Calculated properties

Ge$_2$Si in Pmn2$_1$, No. 31 by DFT-LDA => volume of the conventional unit cell (Z = 4) 255.4 Å³, volume per atom 21.29 Å³
C$_{16}$H$_4$Cl$_4$N$_4$ in P$\bar{1}$, No. 2 by HSE06+D3 => volume of the unit cell (Z = 1) 368.6 Å³, volume per atom 13.16 Å³
GaAlZr$_{10}$Hf$_2$Sb$_4$ in Imm2, No. 44 by DFT (r2SCAN) => conventional cell volume (36 atoms) 792.0 Å³, volume per atom 22.00 Å³
AlAu in P$\bar{6}$m2, No. 187 by DFT-LDA => conventional cell volume 35.89 Å³, number of formula units Z 1
NiSrSi$_3$ in I4mm, No. 107 by DFT (r2SCAN) => unit cell volume (10 atoms) 170.2 Å³
SnHfS$_4$ in P$\bar{3}$m1, No. 164 by rev-vdW-DF2 => unit cell volume 134.6 Å³, number of formula units Z 1, volume per atom 22.44 Å³
GaMn$_2$C in R$\bar{3}$m, No. 166 by DFT (r2SCAN) => volume of the unit cell (hexagonal axes, 12 atoms) 135.7 Å³
Al$_2$Mo$_5$C$_3$ in R$\bar{3}$m, No. 166 by DFT (PBEsol) => conventional cell volume (hexagonal axes, 30 atoms) 377.1 Å³
InAsO$_4$ in Cmcm, No. 63 by r2SCAN+rVV10 => unit cell volume (Z = 4) 308.5 Å³, volume per atom 12.85 Å³
Hg$_2$Cd$_3$ZnSe$_4$Te$_2$ in Cm, No. 8 by DFT (r2SCAN) => unit cell volume (24 atoms) 718.7 Å³
EuH$_2$F$_4$ in Fddd, No. 70 by DFT (r2SCAN) => unit cell volume (56 atoms) 693.8 Å³
Ga$_3$Zn$_5$La$_2$ in Ibam, No. 72 by DFT (r2SCAN) => volume of the conventional unit cell 777.2 Å³, number of formula units Z 4
MgBe5NiO8 in Immm by MACE-MPA-0+D3(BJ) (machine-learned potential) (remark: doubtful: it relaxed to a cell whose proportions differ from the given one's by over 8%) => unit-cell volume (Z = 2) 218.2 Å³
BiInRbCsI$_6$ in R3, No. 146 by DFT (PBEsol) => unit cell volume (hexagonal axes, Z = 3) 1408 Å³
Pd$_{15}$MgSb$_4$ in P4/mmm, No. 123 by DFT (r2SCAN) => cell volume 321.0 Å³, number of formula units Z 1
Al$_4$InN$_2$P$_3$ in R3m, No. 160 by BLYP => unit-cell volume (hexagonal axes) 546.5 Å³, number of atoms in the cell 30, volume per atom 18.22 Å³
RuInBiO$_6$ in P$\bar{3}$1c, No. 163 by DFT (r2SCAN) => volume of the conventional unit cell 231.3 Å³, number of atoms in the cell 18
KNa5H5F in Pmmn by r2SCAN+rVV10 => unit cell volume (24 atoms) 353.5 Å³, volume per atom 14.73 Å³
PbRbBr$_3$ in Pnma, No. 62 by r2SCAN+rVV10 => volume of the unit cell (Z = 4) 733.4 Å³
IrY in P6$_3$/mmc, No. 194 by MACE-MPA-0 (machine-learned potential) => unit cell volume 93.10 Å³, number of formula units Z 2
CaLiGe$_2$ in Pnma, No. 62 by DFT (PBEsol) => cell volume (16 atoms) 326.9 Å³
gamma-Fe$_2$SiO$_4$ by DFT (PBE) => cell volume V (Z = 8) 563.0 Å³
Pd$_4$VSi$_5$ in P3m1, No. 156 by DFT (PBEsol) => cell volume 157.2 Å³, number of atoms in the cell 10
ErZn2 in P6/mmm by DFT (r2SCAN) => unit cell volume (Z = 1) 57.66 Å³, volume per atom 19.22 Å³